First-principles data

r²SCAN run on orthorhombic Ru2Nd3Ge2 in Pbcm, No. 57 finished: volume of the conventional unit cell (Z = 4) = 621.3 Å³, volume per atom = 22.19 Å³
GGA-PBEsol run on tetragonal CdIr5 in P4/mmm, No. 123 finished: unit cell volume (Z = 1) = 88.60 Å³
SOGGA run on orthorhombic Pd3PtLa4 in Pmm2, No. 25 finished: cell volume = 192.9 Å³, number of atoms in the cell = 8, volume per atom = 24.12 Å³
r2SCAN+rVV10 run on orthorhombic In2Rb3Sb3 in Cmcm, No. 63 finished: cell volume V = 1171 Å³, number of atoms in the cell = 32
r2SCAN+D3(BJ) run on trigonal Bi3Sb3Se4S2 in P3m1, No. 156 finished: unit cell volume (Z = 1) = 336.0 Å³
r²SCAN run on Ga2Al4P5As in P3m1 finished: volume of the unit cell (Z = 1) = 249.5 Å³
optB88-vdW run on Rb2InScS4 in P-3m1 finished: cell volume V = 202.0 Å³, number of formula units Z = 1
GGA-PBEsol run on trigonal Li2NaH3 in P-3m1, No. 164 finished: unit cell volume = 59.03 Å³, number of atoms in the cell = 6